First-principles data

We ran r2SCAN on Nb2NiAl3 (space group P63/mmc, hexagonal) and found that its basal-plane ρe-ph at 300 K is 34.48 uOhm cm, its ρc (phonon-limited, 300 K) is 8.914 uOhm cm, its λe-ph is 0.134 and its electron MFP at 300 K is 15.56 nm.